Computed values

ScInN2 (P4/mmm), at 3 GPa / GW (G0W0@LDA) / calculated electronic band gap 1.5 eV
CdZnS2 (P-4m2) / PBEsol / electron effective mass 0.14 m0
NdMnSiH (P4/nmm) / r2SCAN / atomic volume 16 Å³ per atom
gamma-titanium aluminide (P4/mmm) / r2SCAN / basal-plane ρλ 8.538 10⁻¹⁶ Ω m² / ρλ figure of merit for c-axis transport 10.65 10⁻¹⁶ Ω m²
CrHfN (P4/nmm), spin polarization neglected / r2SCAN / mass per unit volume 11.45 g/cm^3 / cohesive energy Ec 6.02 eV atom⁻¹ / electronic density of states at the Fermi level N(EF) 0.50 per eV per atom
Nb₂W₂CN (P4mm) / PBEsol (remark: without LO-TO splitting) / highest-frequency Γ mode without LO–TO splitting 651 cm-1
Ti₂Mn₂H (Imma), double counting: fixed, kelvin: 600 / PBEsol+DMFT at 600 K with a fixed double counting / magnetic-ion character at the poorer band edge in DMFT, set to 0 if gapless or if a wide band determines the gap 0.0 %
TaRuCo₂ (P4/mmm) / PBE / density of electronic states g(E) within roughly 0.2 eV on either side of the Fermi level 1.066 states/eV per atom / mean magnitude of the group velocity on the Fermi surface 3.103 10⁵ m/s / Hill-averaged shear modulus GH 129.1 GPa / Young's modulus (Voigt–Reuss–Hill average) 331.4 GPa / stiffness matrix element C11 366.2 GPa / stiffness matrix element C12 230.4 GPa